Simulation summary

crystal, space group, functional, remark, result
K2CuBiCl6, Fm-3m, SevenNet-l3i5 (machine-learned potential), -, cell volume V 1145 Å³; number of atoms in the cell 40
MgZnSn2As4, I-4, PET-OMAD-S (machine-learned potential), -, unit-cell volume 420.6 Å³; number of formula units Z 2
Al3In5, Amm2, r²SCAN, -, unit cell volume (16 atoms) 364.5 Å³
Cs2PtO2, I4/mmm, r2SCAN+rVV10, -, cell volume V (10 atoms) 268.5 Å³; volume per atom 26.85 Å³
ScAgGa2, P4/mmm, rSCAN, -, cell volume V 69.84 Å³; number of atoms in the cell 4; volume per atom 17.46 Å³
BaIn3Sn, I4mm, r²SCAN, -, conventional cell volume 311.7 Å³; number of formula units Z 2
W2Mo2Te3SSe4, Pm, PET-OMAD-S+D3(BJ) (machine-learned potential), -, volume of the unit cell 239.9 Å³; number of formula units Z 1; volume per atom 19.99 Å³
Zr3PtC, Cmcm, r2SCAN+rVV10, -, cell volume V 351.0 Å³; number of atoms in the cell 20
Sr3NiO4, Pnnm, r2SCAN+U, -, conventional cell volume 474.2 Å³; number of atoms in the cell 32; volume per atom 14.82 Å³
BaPdGeSi2, I4mm, LDA, -, cell volume V 196.2 Å³; number of formula units Z 2; volume per atom 19.62 Å³
CaZn2SiGe, Cmcm, LDA, -, volume of the conventional unit cell 351.5 Å³; number of formula units Z 4
Ca4Pt3TiO12, R-3, r²SCAN, -, cell volume (hexagonal axes) 1511 Å³; number of atoms in the cell 120; volume per atom 12.59 Å³
CeRh2B2C, I4/mmm, r²SCAN, -, unit cell volume (Z = 2) 150.2 Å³; volume per atom 12.52 Å³
sapphire (Al2O3), -, GGA-PBEsol, -, "cell volume (hexagonal axes, Z = 6) 257.5 Å³; volume per atom 8.584 Å³"
CsRbZrF6, P-3m1, r²SCAN, -, unit cell volume 331.6 Å³; number of formula units Z 2
Lu2AuO2F3, R-3m, HSE, -, volume of the conventional unit cell (hexagonal axes) 356.6 Å³; number of atoms in the cell 24
TiSnTaS6, P3m1, BEEF-vdW, doubtful: it relaxed to a cell whose proportions differ from the given one's by over 8%, unit cell volume (Z = 1) 202.8 Å³
Mg3ZnO4, I4/mmm, r2SCAN+rVV10, -, unit-cell volume 149.0 Å³; number of formula units Z 2
HgCdTe2, R3m, r2SCAN+rVV10, -, volume of the unit cell (hexagonal axes) 416.0 Å³; number of formula units Z 3
fcc Cu, -, LDA, -, unit cell volume 43.51 Å³; number of atoms in the cell 4; volume per atom 10.88 Å³
Cs2SnF6, P-3m1, MACE-MPA-0 (machine-learned potential), -, unit cell volume (Z = 1) 188.8 Å³
La2NiPtN, P4/mmm, r²SCAN, -, cell volume (5 atoms) 98.50 Å³; volume per atom 19.70 Å³
CdCl2, P-3m1, PET-MAD-S 1.6+D3(BJ) (machine-learned potential), -, cell volume V 74.01 Å³; number of formula units Z 1
CaPbSO6, P312, WC, -, cell volume V (Z = 1) 112.6 Å³
ScHf2Cr9, R-3m, MACE-MPA-0 (machine-learned potential), -, "unit-cell volume (hexagonal axes, Z = 3) 520.1 Å³"
Ga5AlP3As3, P3m1, r²SCAN, -, unit cell volume 258.3 Å³; number of formula units Z 1
Ga4PN3, P-43m, revPBE+D3(BJ), -, unit cell volume (8 atoms) 107.7 Å³; volume per atom 13.46 Å³
Pb3SeSTe, C2/c, GGA-PBEsol, -, conventional cell volume (24 atoms) 700.5 Å³
Ga2AlPS3, Cm, MACE-MPA-0 (machine-learned potential), -, volume of the conventional unit cell 310.4 Å³; number of atoms in the cell 14
η2-AlCu, -, r²SCAN, -, unit cell volume 273.7 Å³; number of formula units Z 10; volume per atom 13.68 Å³
Fr6Te2SeS, P3, r2SCAN+SOC, -, unit-cell volume 502.1 Å³; number of formula units Z 1
Ga3AlN2As2, Fmm2, PET-OMat-S (machine-learned potential), -, unit cell volume 539.6 Å³; number of atoms in the cell 32